## Sc$_{2}$Pt$_{5}$Al (#55)
DFT-r2SCAN results
unscreened plasma energy of free electrons: 2.96 eV
least unscreened plasma energy over polarisations: 2.59 eV
lowest plasmon: 12.58 eV
sunlight absorbed by an opaque piece: 43 %
daylight through a 10 nm film: 14 %
width of hyperbolic range: 0.00 eV

## MnIr$_{3}$ (#221)
DFT-r2SCAN results
unscreened plasma energy of free electrons: 5.59 eV
plasmonic quality −ε1/ε2 at 633 nm: 0.39
sunlight absorbed by an opaque piece: 26 %
daylight through a 10 nm film: 12 %
mean interband ε2 from 800 to 2500 nm: 78

## TiGa$_{2}$ (#65)
DFT-r2SCAN results
unscreened plasma energy of free electrons: 3.84 eV
least unscreened plasma energy over polarisations: 3.20 eV
lowest plasmon: 15.74 eV
sunlight absorbed by an opaque piece: 44 %
daylight through a 10 nm film: 19 %
width of hyperbolic range: 0.00 eV

## ScAu$_{5}$ (#189)
DFT-r2SCAN results
unscreened plasma energy of free electrons: 5.56 eV
least unscreened plasma energy over polarisations: 4.92 eV
lowest plasmon: 10.02 eV
sunlight absorbed by an opaque piece: 40 %
daylight through a 10 nm film: 33 %
width of hyperbolic range: 0.00 eV

## Sr$_{3}$Ca$_{2}$Pd$_{2}$ (#12)
DFT-r2SCAN results
unscreened plasma energy of free electrons: 2.36 eV
least unscreened plasma energy over polarisations: 1.92 eV
lowest plasmon: 6.19 eV
plasmonic quality −ε1/ε2 at 633 nm: 1.1
sunlight absorbed by an opaque piece: 37 %
daylight through a 10 nm film: 54 %

## RhAuZn2 (P4/mmm)
DFT-r2SCAN results
unscreened plasma energy of free electrons: 4.84 eV
least unscreened plasma energy over polarisations: 4.39 eV
lowest plasmon: 13.17 eV
sunlight absorbed by an opaque piece: 43 %
daylight through a 10 nm film: 28 %
width of hyperbolic range: 0.00 eV

## Y$_{3}$Cu$_{4}$Ge$_{2}$Si$_{2}$ (#71)
DFT-r2SCAN results
unscreened plasma energy of free electrons: 3.15 eV
least unscreened plasma energy over polarisations: 2.38 eV
lowest plasmon: 15.76 eV
sunlight absorbed by an opaque piece: 52 %
daylight through a 10 nm film: 26 %
width of hyperbolic range: 0.00 eV

## Y$_{4}$Ru$_{2}$Pd (#166)
DFT-r2SCAN results
unscreened plasma energy of free electrons: 3.30 eV
least unscreened plasma energy over polarisations: 2.96 eV
lowest plasmon: 10.97 eV
plasmonic quality −ε1/ε2 at 633 nm: 0.32
sunlight absorbed by an opaque piece: 41 %
daylight through a 10 nm film: 27 %

## NbPd12Zn3 (P4/mmm)
DFT-r2SCAN results
unscreened plasma energy of free electrons: 3.69 eV
least unscreened plasma energy over polarisations: 2.76 eV
plasmonic quality −ε1/ε2 at 633 nm: 0.35
sunlight absorbed by an opaque piece: 35 %
daylight through a 10 nm film: 19 %
width of hyperbolic range: 0.00 eV

## YAg$_{3}$In$_{2}$ (#12)
DFT-r2SCAN results
unscreened plasma energy of free electrons: 3.98 eV
least unscreened plasma energy over polarisations: 3.05 eV
lowest plasmon: 10.97 eV
plasmonic quality −ε1/ε2 at 633 nm: 0.53
sunlight absorbed by an opaque piece: 35 %
daylight through a 10 nm film: 26 %

## ScW2Al4 (I4/mmm)
DFT-r2SCAN results
unscreened plasma energy of free electrons: 4.01 eV
least unscreened plasma energy over polarisations: 3.37 eV
lowest plasmon: 17.77 eV
sunlight absorbed by an opaque piece: 45 %
daylight through a 10 nm film: 29 %
width of hyperbolic range: 0.00 eV

## MgAg$_{2}$ZnGa (#156)
DFT-r2SCAN results
unscreened plasma energy of free electrons: 6.65 eV
least unscreened plasma energy over polarisations: 6.55 eV
lowest plasmon: 10.10 eV
plasmonic quality −ε1/ε2 at 633 nm: 0.02
sunlight absorbed by an opaque piece: 35 %
daylight through a 10 nm film: 16 %

## Sr3Mg4Ga4 (Immm)
DFT-r2SCAN results
unscreened plasma energy of free electrons: 3.26 eV
least unscreened plasma energy over polarisations: 3.03 eV
lowest plasmon: 11.33 eV
sunlight absorbed by an opaque piece: 42 %
daylight through a 10 nm film: 16 %
width of hyperbolic range: 0.00 eV

## CrCuGa$_{2}$ (#123)
DFT-r2SCAN results
unscreened plasma energy of free electrons: 4.27 eV
lowest plasmon: 15.30 eV
sunlight absorbed by an opaque piece: 44 %
daylight through a 10 nm film: 15 %
mean interband ε2 from 800 to 2500 nm: 25

## Ho5Rh3 (P63/mcm)
DFT-r2SCAN results
unscreened plasma energy of free electrons: 2.46 eV
least unscreened plasma energy over polarisations: 2.23 eV
lowest plasmon: 11.30 eV
plasmonic quality −ε1/ε2 at 633 nm: 0.05
sunlight absorbed by an opaque piece: 42 %
daylight through a 10 nm film: 25 %

## ScAuIn (P63/mmc)
DFT-r2SCAN results
unscreened plasma energy of free electrons: 5.40 eV
least unscreened plasma energy over polarisations: 4.66 eV
lowest plasmon: 11.80 eV
plasmonic quality −ε1/ε2 at 633 nm: 0.18
sunlight absorbed by an opaque piece: 40 %
daylight through a 10 nm film: 25 %